Computed values

Crystal & Space group & Theory & Result \\
\hline
BaTi$_2$SnS$_6$ & P4/mmm & PET-OMAD-S (machine-learned potential) & cell volume V (10 atoms) 210.5 Å³ \\
Nb6AlSb & Pm-3 & GGA-PBEsol & cell volume V (8 atoms) 142.9 Å³; volume per atom 17.86 Å³ \\
MgZn2-type HfMn$_2$ & - & GGA-PBEsol & cell volume V (12 atoms) 162.5 Å³; volume per atom 13.54 Å³ \\
Ru$_3$RhPt$_2$ & P3m1 & GGA-PBEsol & cell volume V 83.82 Å³; number of atoms in the cell 6 \\
VW$_3$ & Immm & r²SCAN & cell volume V 121.7 Å³; number of formula units Z 2 \\
Lu$_2$CCl$_2$ & R$\bar{3}$m & optB86b-vdW & cell volume V (hexagonal axes) 301.6 Å³; number of atoms in the cell 15 \\
TaNbBiO$_7$F & Amm2 & rMS-RPBEl & cell volume V (22 atoms) 287.3 Å³ \\
full-Heusler ScPd$_2$Sn & - & r²SCAN & cell volume V 279.7 Å³; number of atoms in the cell 16; volume per atom 17.48 Å³ \\
Pb$_2$ZrSnO$_6$ & P4mm & GGA-PBE & cell volume V (10 atoms) 148.1 Å³; volume per atom 14.81 Å³ \\
PbCaZrTiO$_6$ & I$\bar{4}$ & SevenNet-l3i5+D3(BJ) (machine-learned potential) & cell volume V (Z = 2) 254.8 Å³; volume per atom 12.74 Å³ \\
Cd$_4$HgSe$_2$Te$_3$ & R3m & Stillinger-Weber (force field) & cell volume V (hexagonal axes) 940.3 Å³; number of formula units Z 3 \\
KTaB$_2$O$_6$ & Pmc2$_1$ & GGA-PBEsol & cell volume V 274.2 Å³; number of formula units Z 2; volume per atom 13.71 Å³ \\
beta-TiCu$_4$ & - & r²SCAN & cell volume V 246.6 Å³; number of formula units Z 4 \\
Sc2Fe17 & R-3m & GGA-PBEsol & cell volume V (hexagonal axes) 677.9 Å³; number of formula units Z 3; volume per atom 11.89 Å³ \\
BaPd$_2$B$_2$C & I4/mmm & r²SCAN & cell volume V (Z = 2) 172.1 Å³ \\
CeRhPb & P$\bar{6}$2m & r²SCAN & cell volume V (9 atoms) 207.5 Å³ \\